grossite CaAl4O7 was studied in r2SCAN0, where its unit cell volume equals 587.5 Å³ and its number of formula units Z equals 4. TlBF4 in #216 was studied in PBE, where its unit cell volume equals 439.4 Å³, its number of atoms in the cell equals 24 and its volume per atom equals 18.31 Å³. GaC5NH5I3 in #2 was studied in r2SCAN+rVV10, where its unit cell volume (Z = 2) equals 551.4 Å³. RbCdIrCl6 in #5 was studied in PET-OMAD-S (machine-learned potential), where its unit cell volume (Z = 2) equals 524.0 Å³ and its volume per atom equals 29.11 Å³. AgAu2In in #123 was studied in PBEsol, where its unit cell volume (4 atoms) equals 71.49 Å³ and its volume per atom equals 17.87 Å³. Within r2SCAN, Rh8Zn in #139 is found to have a unit cell volume (Z = 2) of 247.9 Å³ and a volume per atom of 13.77 Å³. Ba3TiO5 in #140 was studied in PBE+U, where its unit cell volume equals 659.2 Å³, its number of formula units Z equals 4 and its volume per atom equals 18.31 Å³. Bi2TeO5 in P21/c was studied in r2SCAN, where its unit cell volume equals 537.0 Å³ and its number of formula units Z equals 4.